formula; space group; system; theory; remark; result
WMoC; I-4m2; -; PBEsol; -; ρ(300 K) 22 micro-ohm cm
SrCu2O2; I41/amd; -; r2SCAN+rVV10; -; "shear modulus G 30 GPa; elastic modulus 82 GPa"
MgZnTe2; R3m; -; HSEsol; -; magnetization M 0.0 μB/atom
Ni (100) twist boundary (Σ = 5) containing both Cl and S solutes; -; -; PBE; -; "grain boundary energy -0.484 J/m^2; segregation energy E_seg -1.54 eV per solute; Rice–Wang embrittling potency 2.44 eV per solute"
tetragonal Li3 O4 U1; I4/mmm, no. 139; -; r2SCAN; -; magnetization M 0.0 μB/atom
rhombohedral Ag1 Gd1 S2; R-3m, no. 166; -; r2SCAN+rVV10; -; formation energy from the elements -1.5 eV atom⁻¹
zinc(II) oxide (ZnO); -; (0001)-plane biaxial strain: -0.5%; Tersoff (force field); -; "total energy per atom referenced to zero strain 0.408 meV atom⁻¹; average in-plane stress (tensile positive) -1.115 GPa"
CoSi2; -; (110) film, about 9 Å thick, with Ti for the outermost Si; PBE; -; magnetization M 0.0 μB/atom
SrCaAg; Cmcm; -; r2SCAN; -; formation energy from the elements -0.2 eV atom⁻¹
hexagonal Ag1 As1 Ba1; P63/mmc, no. 194; -; DD-RSH-CAM with spin-orbit coupling; -; calculated excess of the smallest direct bandgap over the fundamental bandgap at the DD-RSH-CAM level 0.02 eV
tetragonal Al2 Hg1 Te4; I-4, no. 82; temperature: 300; PET-OMAD, anharmonic (SCPH), static frequency at 300 K, on a structure that the potential relaxed and DFT didn't; -; static SCPH frequency of the lowest zone-center optical mode at 300 K using an MLIP 38 cm⁻¹
Lu7AlC2; Fm-3m; -; r2SCAN; -; "mass per unit volume 9.47 g/cc; energy relative to the most stable decomposition products 174 meV atom⁻¹; cohesive energy (E_coh) 5.17 eV atom⁻¹; density of states at the Fermi energy 0.56 per eV per atom"
orthorhombic C1 Nb1 W1; Pmn21, no. 31; -; r2SCAN; without LO-TO splitting; highest-frequency Γ mode without LO–TO splitting 687 cm⁻¹
monoclinic Hf3 K2 S3 Se3; Cm, no. 8; wavelength: 633, thickness: 10; r2SCAN+rVV10; -; "lowest principal plasma energy 0.74 eV; width of the transparency window above the lowest plasmon 0.82 eV; optical reflectance for 633 nm light 14 %; −Re(ε)/Im(ε) at a wavelength of 633 nm 0.00; CIELAB L* 52; a* -5"
trigonal Hf1 N1 Ru1; P3m1, no. 156; -; r2SCAN; -; average volume per atom 13 A^3/atom
silicon (Si); -; (110) surface plane, 17.4 Å layer with hydrogen surface passivation; PBE; -; "centre-to-centre vertical distance between the film's highest and lowest atoms other than hydrogen 15.42 Å; minimum interatomic distance excluding H atoms 2.353 Å"
monoclinic Au2 Cl4 Pt1; C2/m, no. 12; -; r2SCAN+D4; -; "mass per unit volume 7.21 g/cc; energy relative to the most stable decomposition products 37 meV atom⁻¹"
Zr3Ni3Sb4; I-43d; -; r2SCAN+rVV10; -; "mass per unit volume 8.36 g/cc; energy relative to the most stable decomposition products -5 meV atom⁻¹; cohesive energy (E_coh) 5.12 eV atom⁻¹"
tetragonal Hf2 Pd1; I4/mmm, no. 139; lattice fixed to that of Hf2Au; PBEsol; -; ρ(300 K) 31 micro-ohm cm
orthorhombic O1 S2 W1; Pmn21, no. 31; -; HSE06; -; calculated minimum direct band gap 1.49 eV
tetragonal B1 K1 Li2 N2; I4/mmm, no. 139; -; HSE06; -; formation energy from the elements -0.7 eV atom⁻¹
PtCu3; Pm-3m; at 9 GPa; PBEsol; -; average volume per atom 12 A^3/atom
trigonal Ni1 Pd1 Sn2; P-3m1, no. 164; -; r2SCAN; -; "mean ρ0 × λ over crystal directions 9.372 10⁻¹⁶ Ω m²; (ρλ)_ab 7.575 10⁻¹⁶ Ω m²; c-axis resistivity–mean free path product 17.83 10⁻¹⁶ Ω m²; polycrystalline Poisson's ratio ν (Hill average) 0.341; longitudinal wave velocity of the polycrystalline aggregate 4.455 km/s; polycrystalline shear wave velocity 2.188 km/s"
SnS, doped with 10^19.85 cm⁻³ Na, grown at 470 °C with anion share 0.5; -; -; r2SCAN; in holes, at the solubility limit; log10 of the doping limit in cm⁻³ 20.41